Simulation summary

crystal	symmetry	case	functional	result
LaAg2GaS4	I-4, No. 82	-	r2SCAN	volume per atom 25.1 A^3/atom
C12H6KN4O2S(001)	P21/m, No. 11	H termination above H and C, from the bulk band edges	r2SCAN+rVV10	E_vac − E_VBM 3.88 eV
La14ScAl	P4/mmm	-	r2SCAN	G 17.3 GPa; E 42.9 GPa; Poisson ratio (ν) 0.24; D_calc 6.07 g/cm³; bulk modulus of elasticity 27.1 GPa; universal anisotropy index A^U 0.63
LaMo5	P4/mmm	-	PBEsol	cell parameter a 3.156 Å; c lattice constant 10.61 Å; D_calc 9.728 g/cm³; average nearest-neighbor distance 2.754 Å